Calculated properties

Formula & Symmetry & Method & Result \\
\hline
tantalum tungsten rhenium phosphide TaW$_2$ReP$_4$ & #187 & r²SCAN & volume of the unit cell (8 atoms) 117.3 Å³ \\
intermetallic NaTaPd$_6$ & #123 & r²SCAN & unit cell volume 123.5 Å³; number of atoms in the cell 8 \\
rock-salt CaO & - & PET-OMAD-S (machine-learned potential) & unit-cell volume 108.3 Å³; number of atoms in the cell 8 \\
intermetallic Fe$_2$RuRh$_5$ & #55 & r²SCAN & unit cell volume (16 atoms) 214.7 Å³ \\
intermetallic AgYSn$_2$ & #123 & SCAN & unit cell volume (Z = 1) 92.47 Å³; volume per atom 23.12 Å³ \\
intermetallic Mg$_5$In & #38 & GGA-PBEsol & cell volume 269.7 Å³; number of formula units Z 2 \\
Ge$_2$WSe$_7$ & #3 & r²SCAN & conventional cell volume 1684 Å³; number of atoms in the cell 60; volume per atom 28.06 Å³ \\
CoBe & Pm-3m & r²SCAN & conventional cell volume (2 atoms) 17.04 Å³ \\